Pd2RhSe6 (C2/m, no. 12); r²SCAN+rVV10; Pd 4d partial density of states at the Fermi level per eV per Pd atom 0.10; Rh 4d partial density of states at the Fermi level per eV per Rh atom 0.32; Se 4p partial density of states at the Fermi level per eV per Se atom 0.28
C8H2O4Cl4 (P21/c, no. 14); r²SCAN+rVV10; energy above the hull (EAH) 144 meV/atom; cohesive energy 5.11 eV per atom; mass per unit volume 2.08 g cm⁻³
Hf3Zr2In2 (C2/m, no. 12); r²SCAN; formation energy -0.22 eV per atom
Cs2CuCdCl6 (I4/mmm, no. 139); r²SCAN + spin-orbit coupling; local orbital moment on Cu for spin quantisation along the c axis 0.074 μ_B; Cu orbital magnetic moment (spin quantization axis along [1 −1 0]) 0.025 μ_B